First-principles data

We ran r2SCAN with HSE06 band edges on a vacant P site (VP) in monoclinic Zn₂Ge₂AsP₃ (#5) (2b position, fractional coordinates 0, 0.76, 0.5, optimal growth conditions for forming the defect) (remark: further charges may be stable) and found that its E_f(q = 0, EF = E_VBM) is 1.68 eV and its E_f(q = -1, EF = E_VBM) is 2.46 eV.
When Ir on InAlAs2(110) is calculated with r2SCAN with HSE06 band edges (remark: this method failed a lab check: a barrier's change between two contacts on one III–V crystal; this method failed a lab check: a barrier's change between two nitrides or other such compounds on Si or Ge), the n-type Schottky barrier is 0.409 eV and the p-type Schottky barrier is 0.951 eV.
We ran r2SCAN+rVV10 with HSE06 band edges on Na₃As (0001) (P6₃/mmc) with a CdZnTe₂ (100) (P-4m2) [zincblende (110)] overlayer and found that its ΔEv (film relative to the substrate) is -0.80 eV and its ΔEc (film relative to the substrate) is 0.01 eV.
When trigonal CeIrI (#164) is calculated with r2SCAN+rVV10, the D(EF) is 0.38 per eV per atom.
When triclinic Bi₂CdF₁₂ (#2) is calculated with r2SCAN+rVV10, the E_above_hull is 0.0 meV atom⁻¹, the atomization energy per atom is 3.26 eV per atom, the mass per unit volume is 5.87 g/cm3 and the ΔHf (incl. SOC) is -2.055 eV per atom.
When LaZnGeI (R-3m) is calculated with rev-vdW-DF2, the enthalpy of formation is -0.98 eV per atom.
When tetragonal CaMg₆Zn₂ (#123) is calculated with r²SCAN, the computed VBM–CBM gap is 0.00 eV.
We ran r²SCAN on tetragonal RhVO₄ (#78) and found that its mass per unit volume is 5.85 g/cm3, its energy above the convex hull of competing phases is 17 meV atom⁻¹ and its atomization energy per atom is 5.42 eV per atom.
When monoclinic LaAlGeO₅ (#15) is calculated with HSE06, the computed direct band gap is 5.50 eV and the computed band gap with SOC is 5.49 eV.
We ran r²SCAN on tetragonal W₂MnNi₉ (#123) and found that its volume is 11.6 Å³/atom.
We ran r²SCAN on trigonal Na₂GeTeO₆ (#163) and found that its Na RMS displacement per axis at 0 K is 0.062 angstrom, its Ge RMS displacement per axis at 0 K is 0.034 angstrom, its Te RMS displacement per axis at 0 K is 0.029 angstrom and its O RMS displacement per axis at 0 K is 0.054 angstrom.
When La₂O₃ (01-11) (P-3m1) with a Sb₂Te₃ (0001) (R-3m) overlayer is calculated with r2SCAN+rVV10 with HSE06 band edges, the ΔEv (film relative to the substrate) is 1.41 eV and the ΔEc (film relative to the substrate) is -3.65 eV.
We ran HSE06 with spin–orbit coupling on free carriers (electrons) in L12 YAl₃ and found that its peak relaxation-time-normalized power factor at 900 K is 0.013 ×10¹⁰ W/(m K² s).
We ran OFR2 on Ti3GeN (Cmcm) (remark: doubtful: it includes the strain energy of another functional's geometry) and found that its enthalpy of formation is -1.27 eV per atom.
We ran r2SCAN+U on AgFeGe2O6 (C2/c) and found that its elastic stiffness constant C44 is 46.9 GPa, its elastic stiffness constant C55 is 42.1 GPa, its elastic stiffness constant C66 is 54.9 GPa, its elastic stiffness constant C15 is 17.3 GPa, its elastic stiffness constant C25 is 14.8 GPa and its elastic stiffness constant C35 is 7.1 GPa.
When hexagonal SrHg₂ (#191) is calculated with r²SCAN, the energy width ΔE of the hyperbolic window is 0.00 eV and the interband ε2 averaged over 800–2500 nm is 26.
When orthorhombic HfZrGa (#69) is calculated with r²SCAN, the zz component of the Hf electric-field-gradient tensor in its principal axis system is 10.1 ×10²¹ V/m², the (Vxx − Vyy)/Vzz at the Hf site is 0.78, the Hf quadrupolar coupling constant CQ (absolute value) is 826 MHz, the position of the highest-frequency peak in the hafnium NQR spectrum is 165 MHz, the zz component of the Zr electric-field-gradient tensor in its principal axis system is 10.6 ×10²¹ V/m² and the (Vxx − Vyy)/Vzz at the Zr site is 0.11.
When a pair made of a vacant Sn site and Ta on the Sn site (VSn–TaSn) in rutile SnO₂ is calculated with HSE06 (remark: the host may rearrange around Ta_Sn–v_Sn(0); Ta_Sn–v_Sn can rearrange into a lower defect; the host may rearrange around v_Sn(-1); v_Sn can rearrange into a lower defect), the association energy for Ta_Sn⁺ + Va_Sn⁻ -> (Ta_Sn–Va_Sn)⁰ (positive = bound) is 2.06 eV.
We ran r²SCAN on trigonal HfTiCSe (#164) and found that its Fermi-level density of states g(EF) in the presence of SOC is 0.17 per eV per atom.
We ran r2SCAN with spin–orbit coupling on free carriers (electrons) in orthorhombic SrGeOSe₂ (#19) and found that its Seebeck coefficient α for a doping density of 1e+18/cm³ at 300 K is -367 μV/K, its Seebeck coefficient α for a doping density of 1e+19/cm³ at 300 K is -181 μV/K, its Seebeck coefficient α for a doping density of 1e+20/cm³ at 300 K is -55 μV/K and its Seebeck coefficient α for a doping density of 1e+21/cm³ at 300 K is -53 μV/K.
When ErAs (100) (Fm-3m) on Al (100) (Fm-3m) is calculated with r2SCAN+rVV10, the work of interfacial separation is 1.16 J m-2, the closest atomic contact across the interface is 2.55 angstrom and the work function of the film minus that of the substrate is -0.202 eV.
We ran r²SCAN on triclinic Na₂BSO₄F₃ (#2) and found that its electronic contribution to the dielectric constant is 2.05, its vibrational part of the static dielectric constant is 2.80, its refractive index is 1.43, its Δn is 0.017, its reflectivity below the band gap is 0.032 and its electronic polarizability volume is 8.04 Å³ per formula unit.
We ran mBEEF on tetragonal Au₃AgZn₂ (#123) and found that its DOS near EF (about ±0.4 eV) is 0.246 states/eV per atom.
We ran r²SCAN on tetragonal Nb₄Rh₅In (#123) and found that its Nb-4d N(EF) per eV per Nb atom is 1.02, its Rh-4d N(EF) per eV per Rh atom is 0.43, its In-5s N(EF) per eV per In atom is 0.033 and its In-5p N(EF) per eV per In atom is 0.15.
When tetragonal NaTbO₂ (#141) is calculated with r²SCAN, the specific heat at constant volume at 298 K is 0.393 kJ/(kg K).
We ran r²SCAN on the Bi 4f core level of monoclinic BaBiO3 (C2/m) (reference: bismuth, in space group 166) and found that its initial-state shift is -0.41 eV.
We ran HSE06 on η-Ti₃N₂ (#166) and found that its volume is 11.0 Å³/atom.
When tetragonal SnGeO₄ (#109) is calculated with r²SCAN, the maximum Pockels coefficient r_max is 0.21 pm/V, the maximum n³r is 1.88 pm/V and the largest n³r divided by the dielectric constant along the field is 0.19 pm/V.
When triclinic C₅₂H₄₆O₄ (#2) is calculated with r2SCAN+D3(BJ) (remark: doubtful: the cell isn't fully relaxed), the enthalpy of formation is -0.09 eV per atom.
We ran r²SCAN on Sc2FeIr9 (P4/mmm) and found that its zz component of the Sc electric-field-gradient tensor in its principal axis system is 0.05 ×10²¹ V/m², its Sc quadrupolar coupling constant CQ (absolute value) is 0.273 MHz, its position of the highest-frequency peak in the scandium NQR spectrum is 0.057 MHz, its zz component of the Fe electric-field-gradient tensor in its principal axis system is -0.59 ×10²¹ V/m² and its (Vxx − Vyy)/Vzz at the Fe site is 0.09.
When LaVO4 (I41/a) (temperature: 600) is calculated with Boltzmann equation in PET-MAD, on a structure that the potential relaxed and DFT didn't, the MLIP-BTE fraction of phonon thermal conductivity arising from intermode tunneling at 600 K is 18.65 %, the proportion of heat-carrying phonon scattering due to 4-phonon interactions at 600 K (Peierls-Boltzmann equation, machine-learning force field) is 10.0 %, the Λ50 at 600 K (phonon BTE, MLIP) is 8.5 nm, the phonon thermal conductivity along a at 600 K from the BTE with MLIP force constants is 2.89 W/m-K, the κ_lat along the b axis at 600 K from the phonon Boltzmann equation with a machine-learned potential is 2.89 W/m-K and the κL,c(600 K) from MLIP + phonon BTE is 2.08 W/m-K.
When a (001) slab of monoclinic Sc₂Zr₃C₄ (#12) (Sc-terminated, with C beneath) is calculated with r²SCAN, the WF is 2.91 eV.